- A15 Cr₃Si(100) deposited on tetragonal Sr₄As₂O(001): r2SCAN+rVV10 minimum distance across the interface d_min 2.41 Å, interfacial dipole shift 1.54 eV
- Dy-Ni-Ga compound DyNiGa₂ [Cmcm, orthorhombic]: DFT (r2SCAN) ρ × λ (worst axis) 24.4 ×10⁻¹⁶ Ω m²
- rubidium cobalt platinum selenide Rb₂CoPt₂Se₄ [C2/m, monoclinic]: r2SCAN+rVV10 shifted to the HSE06 gap n∞ 2.61, high-frequency relative permittivity 6.83, index of refraction at 589 nm 3.06, birefringence in the long-wavelength limit 0.164, birefringence (λ = 589 nm) 0.542, photon energy at which the direct absorption coefficient reaches 1 μm⁻¹ 1.89 eV
- Ti-Pd compound Ti₃Pd [Pm3̄n, cubic], (100) facet: RPBE ΔE_H (RPBE) -0.98 eV, ΔE_S (RPBE) -3.334 eV, RPBE adsorption energy of H relative to that of S 2.36 eV